{"compound": "SrMg5In7", "space_group": "Imm2", "method": "r2SCAN", "spectral width of the hyperbolic regime [eV]": 0.00, "average interband ε₂ between 800 and 2500 nm": 69}
{"compound": "ScMg14In", "space_group": "P4/mmm", "method": "r2SCAN", "spectral width of the hyperbolic regime [eV]": 0.00, "average interband ε₂ between 800 and 2500 nm": 67}
{"compound": "SrPd3Bi2", "space_group": "C2/m", "method": "r2SCAN", "spectral width of the hyperbolic regime [eV]": 0.00, "average interband ε₂ between 800 and 2500 nm": 29}
{"compound": "YRh5", "space_group": "P6/mmm", "method": "r2SCAN", "spectral width of the hyperbolic regime [eV]": 0.00, "average interband ε₂ between 800 and 2500 nm": 60}
{"compound": "La2Pt4AgGa3", "space_group": "P-4m2", "method": "r2SCAN", "spectral width of the hyperbolic regime [eV]": 0.00, "average interband ε₂ between 800 and 2500 nm": 43}
{"compound": "PrRu3B2", "space_group": "P6/mmm", "method": "r2SCAN", "spectral width of the hyperbolic regime [eV]": 0.00, "average interband ε₂ between 800 and 2500 nm": 46}
{"compound": "Co2CuGe", "space_group": "I4/mmm", "method": "r2SCAN", "spectral width of the hyperbolic regime [eV]": 0.00, "average interband ε₂ between 800 and 2500 nm": 37}
{"compound": "Sc4Ni5Zn", "space_group": "P4/mmm", "method": "r2SCAN", "spectral width of the hyperbolic regime [eV]": 0.00, "average interband ε₂ between 800 and 2500 nm": 25}
{"compound": "Ca3Ni4Si2", "space_group": "C2/m", "method": "r2SCAN", "spectral width of the hyperbolic regime [eV]": 0.14, "average interband ε₂ between 800 and 2500 nm": 25}
{"compound": "Sc4ZrIr5", "space_group": "P4/mmm", "method": "r2SCAN", "spectral width of the hyperbolic regime [eV]": 0.00, "average interband ε₂ between 800 and 2500 nm": 41}
{"compound": "CaLa3Ga4", "space_group": "P4/mmm", "method": "r2SCAN", "spectral width of the hyperbolic regime [eV]": 0.00, "average interband ε₂ between 800 and 2500 nm": 30}
{"compound": "Sc2PtZn16", "space_group": "R3m", "method": "r2SCAN", "spectral width of the hyperbolic regime [eV]": 0.00, "average interband ε₂ between 800 and 2500 nm": 53}
{"compound": "CaYNi8C2", "space_group": "P6/mmm", "method": "r2SCAN", "spectral width of the hyperbolic regime [eV]": 0.00, "average interband ε₂ between 800 and 2500 nm": 37}
{"compound": "ErCo2Si2", "space_group": "I4/mmm", "method": "r2SCAN", "spectral width of the hyperbolic regime [eV]": 0.00, "average interband ε₂ between 800 and 2500 nm": 32}
{"compound": "Sc6NiRh5", "space_group": "Immm", "method": "r2SCAN", "spectral width of the hyperbolic regime [eV]": 0.00, "average interband ε₂ between 800 and 2500 nm": 31}
{"compound": "MgIn5Ga2", "space_group": "I4/mmm", "method": "r2SCAN", "spectral width of the hyperbolic regime [eV]": 0.00, "average interband ε₂ between 800 and 2500 nm": 67}